At the DFT-r2SCAN level, Mg<sub>3</sub>Rh<sub>3</sub>In (space group R-3m) shows a unit cell volume (hexagonal axes) of 360.8 Å³ and a number of formula units Z of 3. At the MACE-MPA-0 (machine-learned potential) level, CsNaLiTaS<sub>4</sub> (space group I-4) shows a volume of the unit cell (16 atoms) of 460.1 Å³. At the MACE-MPA-0 (machine-learned potential) level, HfMoN<sub>2</sub> (space group P-6m2) shows a cell volume V of 44.14 Å³, a number of formula units Z of 1 and a volume per atom of 11.03 Å³. At the PET-OMat-S (machine-learned potential) level, InGaNSb (space group P3m1) shows a cell volume (Z = 1) of 89.61 Å³. According to DFT-r2SCAN, Mn<sub>2</sub>CuMoO<sub>6</sub> (space group R3) (remark: doubtful) has a unit-cell volume (hexagonal axes, Z = 3) of 331.9 Å³. At the DFT-PBE level, PbHF (space group F-43m) shows a volume of the unit cell of 207.1 Å³ and a number of atoms in the cell of 12. According to AM05, Hf<sub>2</sub>NbN<sub>3</sub> (space group P-3m1) has a volume of the conventional unit cell (Z = 1) of 66.51 Å³ and a volume per atom of 11.08 Å³. At the PET-OMAD-S (machine-learned potential) level, CaPtAuAl<sub>2</sub> (space group P4/nmm) shows a cell volume (Z = 2) of 191.5 Å³. At the DFT-r2SCAN level, Ga<sub>2</sub>STe<sub>2</sub> (space group I4<sub>1</sub>md) shows a cell volume V of 687.2 Å³, a number of formula units Z of 4 and a volume per atom of 34.36 Å³. According to DFT-r2SCAN, antiperovskite Y3TlC (space group Pm-3m) has a unit cell volume of 118.4 Å³ and a number of formula units Z of 1. According to DFT-r2SCAN, ordered Na<sub>0.5</sub>Li<sub>0.5</sub>TaO<sub>3</sub> (space group R3) has a volume of the unit cell (hexagonal axes) of 339.3 Å³ and a number of atoms in the cell of 30. According to DFT-PBE, zinc-blende HgSe has a conventional cell volume (8 atoms) of 248.3 Å³.